First-principles data

Within r²SCAN, CuAg3Zn12 [P4/mmm] is found to have a resistivity times mean free path along worst axis of 9.95 ×10⁻¹⁶ Ω m².
CsKHgS2 [Cmme] was studied in r²SCAN+rVV10 shifted to the HSE06 gap, where its refractive index at long wavelengths equals 2.01, its electronic permittivity equals 4.05, its refractive index at 589 nm equals 2.11, its birefringence at long wavelengths equals 0.241, its birefringence at 589 nm equals 0.289 and its Abbe number equals 14.
Within r²SCAN, BaY₂AgAu₂In₃ [Amm2, no. 38] is found to have a width of hyperbolic range of 0.00 eV and a mean interband ε2 from 800 to 2500 nm of 39.
Ba3Mg2In [Cmmm] was studied in r²SCAN, where its bulk modulus equals 19 GPa.
Within PBEsol, the (11-20) surface of SrCu2Sn [R-3m] (8.9 Å film) is found to have a calculated band gap of 0.00 eV.
Within r²SCAN+rVV10, monolayer SnS/ZrN(100) is found to have a unrelaxed work of separation of 0.991 J/m², a spacing of 2.948 Å, a work function of the contact of 2.215 eV and a change of vacuum level on adding the sheet of 1.125 eV.
Co₄Ni₅PtCu₂ [I4/mmm, no. 139] was studied in PBEsol, where its volume equals 11.0 Å³/atom.
Zr2AuC [R-3m] was studied in WC (remark: doubtful: it includes the strain energy of another functional's geometry), where its energy of formation equals -0.75 eV/atom.
Within r²SCAN, MnCu₅Sn₂ [Amm2, no. 38] is found to have a shear modulus of 42 GPa and a Young's modulus of 113 GPa.
Within r²SCAN, Eu2MgTcO6 [C2/m] is found to have a net moment of 1.50 μB/atom.
Neutral V(At) (next to 3 K and 3 Rb) in Rb₂KAt₃ [P3̄m1, no. 164] (24 atoms per supercell) was studied in AM05 (remark: doubtful: the moment doesn't fit the electron count, so bands are partly filled on this k-mesh), where its calculated widest gap near the Fermi level equals 2.552 eV and its calculated gap between filled and empty levels equals 0.000 eV.
Within r²SCAN+rVV10, BiSb₃Se₆ [P2₁/m, no. 11] is found to have an energy of formation of -0.32 eV/atom.
Within HSE06, a (100)-oriented PtZn₃ surface [I4/mmm, no. 139] (7.5-Å-thick slab) (remark: doubtful) is found to have a work function of 4.40 eV.
Within r²SCAN, Mg₄ZnGa [P4/mmm, no. 123] is found to have a nearest neighbours (Mg–Zn) of 2.83 Å and a nearest neighbours (Mg–Ga) of 2.88 Å.
Sc₄CuZn₂Al [R3̄m, no. 166] was studied in r²SCAN, where its mean Bader charge (Sc) equals 1.43 e, its mean Bader charge (Cu) equals -1.71 e, its mean Bader charge (Zn) equals -1.36 e and its mean Bader charge (Al) equals -1.29 e.
Within r²SCAN, Hf₄SnC₂Sb [P6̄m2, no. 187] is found to have an electrons per atom (filled shells, Hf 5d) of 3.0, an electrons per atom (filled shells, Sn 5s) of 1.4, a band centre from the Fermi level (filled shells, Sn 5s) of -7.82 eV, an electrons per atom (filled shells, Sn 5p) of 2.8, a band centre from the Fermi level (filled shells, Sn 5p) of -3.26 eV and an electrons per atom (filled shells, C 2p) of 3.3.